Computed values

formula  symmetry  case  method  adsorption energy E_ads of O at the r2SCAN level [eV]
GeRh5V2 (112) surface  No. 123  slab: large  r2SCAN meta-GGA  -1.02
Co3Pt (100) surface  No. 38  slab: large  r2SCAN meta-GGA  0.37